DFT results

At the DFT (r2SCAN) level, the (100) surface of SrHfIr2Al [I-4m2] (4.2 Å film) shows a surface energy σ of 1.40 J/m^2.

According to DFT (r2SCAN), the Li2MgSiTe4(100) surface [I-4, tetragonal] has a surface energy σ of 0.36 J/m^2.

At the rMS-RPBEl level, the WP4(001) surface [C2/c, monoclinic] (film 10.9 angstroms in thickness) (remark: doubtful: it includes the strain energy of another functional's geometry) shows a surface energy σ of 0.94 J/m^2.

According to DFT (r2SCAN), the SrRh2F11(112) surface [I4/mcm, tetragonal] (top layer F, then 2 F, 2 F and Rh) has a surface energy σ of 0.21 J/m^2.

At the DFT (r2SCAN) level, the (310) surface of NaPd4Sn4 [I4/m] shows a surface energy σ of 0.62 J/m^2.

At the DFT (r2SCAN) level, the antiperovskite Y3InC(110) surface shows a surface energy σ of 1.40 J/m^2.

According to DFT-LDA, the YPd4HgCd(010) surface [Cmmm, orthorhombic] has a surface energy σ of 1.20 J/m^2.

According to DFT (r2SCAN), the Zr2Ti2N3(101) surface [C2/m, monoclinic] has a surface energy σ of 1.90 J/m^2.